With DFT-r2SCAN, we obtain for tetragonal PtPd2Sc5 (I4/mcm) a states at the Fermi level per eV per atom of its element (Sc 3d) of 1.21, a states at the Fermi level per eV per atom of its element (Pd 4d) of 0.12 and a states at the Fermi level per eV per atom of its element (Pt 5d) of 0.17.